BaSr₂O₃ [P3̄m1, No. 164] / DFT-r2SCAN / frequency of the lowest Γ-point optical mode (negative values denote imaginary frequencies) 67.74 1/cm / α_V/3 (300 K) 12.81 ppm/K / α_⊥c(300 K) 12.87 ppm/K / linear expansion coefficient α_∥c at room temperature 12.69 ppm/K / mode-averaged Grüneisen parameter at room temperature 1.629 / molar heat capacity at constant pressure and 300 K 139.20 J/(mol K)
TaAl₃ [P4/mmm, No. 123] / PET-OMAD-S (machine-learned potential) / entropy at 298.15 K 113.08 J/(mol K)
Ag2Pd2RhO6 [C2/m] / DFT-r2SCAN / formation energy relative to the convex hull 97 meV atom⁻¹ / cohesive energy per atom 3.79 eV atom⁻¹ / total DOS at the Fermi energy 0.41 per eV per atom / γ_bare 10.7 mJ/(mol K²) / mass density 6.78 g/cc
Y₂Sc₃Sb₂ [C2/m, No. 12] / r2SCAN+rVV10 / formation energy relative to the convex hull 102 meV atom⁻¹ / cohesive energy per atom 4.63 eV atom⁻¹ / total DOS at the Fermi energy 0.58 per eV per atom / γ_bare 9.52 mJ/(mol K²) / mass density 5.07 g/cc / DFT+SOC formation energy -0.780 eV atom⁻¹
Sr₂BiGeS₅ [Cmc2₁, No. 36] / r2SCAN+rVV10 / formation energy relative to the convex hull 36 meV atom⁻¹ / cohesive energy per atom 4.21 eV atom⁻¹ / total DOS at the Fermi energy 0.04 per eV per atom / γ_bare 0.81 mJ/(mol K²) / mass density 4.63 g/cc / DFT+SOC formation energy -1.305 eV atom⁻¹
Pd₁₂PtCu₃ [P4/mmm, No. 123] / DFT-r2SCAN / formation energy relative to the convex hull 10 meV atom⁻¹ / cohesive energy per atom 4.21 eV atom⁻¹ / total DOS at the Fermi energy 1.15 per eV per atom / γ_bare 43.4 mJ/(mol K²) / mass density 12.01 g/cc / DFT+SOC formation energy -0.048 eV atom⁻¹
amorphous Si67Zr24B9 oxynitride with 16% N / r2SCAN+rVV10 (remark: a learned potential made the glass) / vibrational contribution to the entropy at room temperature 1.77 k_B per atom / zero-point vibrational energy 98.7 meV atom⁻¹
TiTe2 [R-3m] / r2SCAN+rVV10 / formation energy relative to the convex hull 39 meV atom⁻¹ / cohesive energy per atom 4.10 eV atom⁻¹ / total DOS at the Fermi energy 0.41 per eV per atom / γ_bare 2.91 mJ/(mol K²) / mass density 5.52 g/cc / DFT+SOC formation energy -0.788 eV atom⁻¹ [experimental value: TiTe2 (P-3m1): cohesive energy = 3.84 eV per atom (heats of formation), formation enthalpy = -50.9 kcal/mol; TiTe2 (hexagonal, P-3m1): density = 6.34 g/cm³]
Ta₃WCo₂ [Fmm2, No. 42], under biaxial strain of -1.5% in the (001) plane / PBEsol+DMFT / coefficient of the T-linear term in the electronic heat capacity 13.398 mJ/(mol K²)
Ag₅Sn [C2/m, No. 12] / DFT-r2SCAN / formation energy relative to the convex hull 21 meV atom⁻¹ / cohesive energy per atom 2.91 eV atom⁻¹ / total DOS at the Fermi energy 0.24 per eV per atom / γ_bare 3.36 mJ/(mol K²) / mass density 9.98 g/cc / DFT+SOC formation energy 0.023 eV atom⁻¹
Fe₃IrPt₆ [P2₁/m, No. 11] / DFT-r2SCAN / formation energy relative to the convex hull 85 meV atom⁻¹ / cohesive energy per atom 5.72 eV atom⁻¹ / total DOS at the Fermi energy 0.72 per eV per atom / γ_bare 16.9 mJ/(mol K²) / mass density 17.57 g/cc / DFT+SOC formation energy -0.185 eV atom⁻¹
IrCu₂Al₄ [Cmmm, No. 65] / DFT-r2SCAN / formation energy relative to the convex hull 0.0 meV atom⁻¹ / cohesive energy per atom 4.71 eV atom⁻¹ / total DOS at the Fermi energy 0.23 per eV per atom / γ_bare 3.85 mJ/(mol K²) / mass density 7.07 g/cc / DFT+SOC formation energy -0.523 eV atom⁻¹